Calculated properties

## magnesium tantalum oxide (MgTa$_{2}$O$_{6}$) [P4$_{2}$/mnm, tetragonal], O interstitial
hybrid DFT (HSE06) results
remark: further charges may be stable
transition level above valence band (0/-2): 2.59 eV
transition level below conduction band (0/-2): 1.82 eV

## Sr$_{3}$MnSb$_{2}$O$_{9}$ [P$\bar{3}$m1, trigonal]
r2SCAN+U results
states at Fermi level with spin-orbit coupling: 0.015 per eV per atom

## manganese zinc nitride (Mn$_{7}$ZnN$_{2}$) [P4/mmm, tetragonal]
DFT (r2SCAN) results
field gradient Vzz (Zn): 0.33 ×10²¹ V/m²
field gradient's asymmetry (Zn): 0.00
quadrupole coupling size (Zn): 0.962 MHz
highest NQR line (Zn): 0.289 MHz
field gradient Vzz (N): -1.09 ×10²¹ V/m²
field gradient's asymmetry (N): 0.00

## K2NpPuN4 [P2/m]
DFT (r2SCAN) results
magnetisation: 0.43 T

## heterogenite-3R (HCoO$_{2}$), (10$\bar{1}$0) face, 6.6 Å thin film
DFT-PBEsol results
work function: 5.07 eV

## Ca$_{2}$MgPt$_{2}$ intermetallic [Immm, orthorhombic]
DFT (r2SCAN) results
shear modulus: 33.4 GPa
Young's modulus: 87.2 GPa
Poisson ratio: 0.31
density: 7.47 g/cm³
hydrostatic bulk modulus: 73.8 GPa
universal anisotropy index: 0.25

## VPt$_{2}$SSe$_{5}$, neutral Se vacancy (site 5 of 5) in a sheet, 27-atom supercell
DFT (r2SCAN) results
theoretical widest gap near the Fermi level: 0.366 eV
theoretical gap between filled and empty levels: 0.366 eV

## LiCdBO$_{3}$ [P$\bar{6}$, hexagonal]
DFT (r2SCAN) results
remark: signs depend on the cell's orientation
electrons' part of the Pockels coefficient (r11): -1.11 pm/V
electrons' part of the Pockels coefficient (r22): 0.58 pm/V

## lead beryllium sulfide (Pb$_{3}$Be$_{2}$S$_{5}$) [R$\bar{3}$m, rhombohedral]
PET-OMAD-S (machine-learned potential) results
remark: without LO-TO splitting
highest zone-center phonon frequency: 393 cm⁻¹

## Sc$_{2}$Mg$_{3}$Au$_{2}$Zn intermetallic [P$\bar{4}$m2, tetragonal]
DFT (r2SCAN) results
plasma frequency: 4.17 eV
rms Fermi velocity: 5.07 ×10⁵ m/s
resistivity times mean free path: 15.8 ×10⁻¹⁶ Ω m²
lowest plasma frequency: 3.77 eV
highest plasma frequency: 4.36 eV
resistivity times mean free path along best axis: 14.4 ×10⁻¹⁶ Ω m²

## Ti$_{4}$WAu$_{3}$ intermetallic [P4/mmm, tetragonal]
DFT (r2SCAN) results
interband ε2 (3 eV): 12
interband ε2 (5 eV): 10

## zinc-blende SiGe [F-43m], interstitial H next to interstitial O, an ordered alloy
hybrid DFT (HSE06) results
binding energy (positive if they attract) (Fermi level at the valence band's top): 0.59 eV
binding energy (positive if they attract) (Fermi level at mid-gap): 0.48 eV
binding energy (positive if they attract) (Fermi level at the conduction band's bottom): 0.23 eV
binding energy (positive if they attract) (between neutral defects): 0.51 eV

## lanthanum iridium phosphide (LaIrP$_{2}$) [R$\bar{3}$m, rhombohedral]
DFT (r2SCAN) results
colour CIELAB (L*): 73
colour CIELAB (a*): 2
colour CIELAB (b*): 1
colour CIELAB (C*): 2

## copper magnesium tin sulfide (Cu$_{2}$MgSnS$_{4}$) [I$\bar{4}$2m, tetragonal]
DFT (r2SCAN) results
electrons per atom (filled shells, Cu 3d): 9.8
band centre from the valence band top (filled shells, Cu 3d): -1.70 eV
electrons per atom (filled shells, Sn 5s): 1.2
band centre from the valence band top (filled shells, Sn 5s): -9.19 eV
electrons per atom (filled shells, Sn 5p): 2.0
electrons per atom (filled shells, S 3p): 4.9

## chalcopyrite BeSiAs2 [I-42d], interstitial H
the study of a defect in HSE06 (with r2SCAN's lattice and size correction) results
defect's donor level by HSE06, below the conduction-band bottom: 0.75 eV
defect's acceptor level by HSE06, above the valence-band top: 0.89 eV
defect's deepest level by HSE06, from the nearer band edge: 0.75 eV
formation energy of interstitial H⁺ at the valence-band top, from H2 gas, by HSE06: 1.30 eV

## Co$_{2}$Rh$_{3}$ intermetallic [C2/m, monoclinic]
DFT (r2SCAN) results
mean Bader basin volume (Co): 10.4 Å³
mean Bader basin volume (Rh): 14.5 Å³

## ZrIr2 on diamond(110)
r2SCAN with HSE06 band edges results
remark: this method failed its lab check
electron barrier: 4.18 eV
hole barrier: 1.11 eV

## C$_{11}$H$_{11}$ClN$_{2}$O$_{6}$S [P$\bar{1}$, triclinic]
r2SCAN+rVV10 results
energy above hull: 489 meV/atom
cohesive energy: 4.60 eV/atom
density: 1.79 g/cm³

## CsInO2 [Pna21]
DFT (r2SCAN) results
formation energy: -1.67 eV per atom

## Mg2SnGeP4 [I-4]
DFT (r2SCAN) results
mean electron effective mass: 0.57 electron masses

## Na2Ti4O9 [C2/m]
r2SCAN+U results
density: 3.42 g/cm³
energy above competing phases: 32 meV/atom

## Sr3V2O3S4 [P63]
DFT (r2SCAN) results
net magnetic moment: 0.17 μB per atom

## lithium indium gallium oxide (Li$_{2}$InGaO$_{4}$) [I$\bar{4}$, tetragonal], at 6 GPa
GLLB-SC results
theoretical smallest direct gap: 4.830 eV

## platinum zinc arsenide (Pt$_{5}$ZnAs) [P4/mmm, tetragonal], (001) face, top layer a half-occupied layer of As, then 2 Pt
DFT (r2SCAN) results
work function: 5.26 eV

## LaPd2Au [Pmma]
DFT (r2SCAN) results
resistivity times mean free path along worst axis: 27.9 ×10⁻¹⁶ Ω m²

## In$_{12}$Ga$_{3}$Sn intermetallic [Pmmm, orthorhombic]
DFT (r2SCAN) results
density: 7.11 g/cm³

## CsKTlBi intermetallic [F$\bar{4}$3m, cubic]
r2SCAN+rVV10 results
formation energy: -0.38 eV per atom

## RbRhF4 [C2/c]
DFT (r2SCAN) results
electron mass (along b): 2.5 m_e
electron mass (along c): 2.6 m_e

## calcium rhodium arsenide (CaRh$_{6}$As$_{4}$) [P$\bar{6}$m2, hexagonal], neutral Rh vacancy (4-fold site), pure-element reservoirs, 33-atom supercell
PET-OMat-S (machine-learned potential) results
formation energy: 0.88 eV

## Fr2TlSbBr6 [Fm-3m]
r2SCAN+rVV10 results
mean Bader basin volume (Fr): 48.9 Å³
mean Bader basin volume (Tl): 28.1 Å³
mean Bader basin volume (Sb): 19.9 Å³
mean Bader basin volume (Br): 41.9 Å³

## CuAuSb2 [Amm2]
DFT (r2SCAN) results
reflectance (450 nm): 52 %
reflectance (550 nm): 60 %
reflectance (633 nm): 60 %
reflectance (650 nm): 60 %

## silver bismuth telluride (AgBi$_{5}$Te$_{2}$) [R3m, rhombohedral], (0001) face
r2SCAN+rVV10 results
surface energy: 0.27 J/m²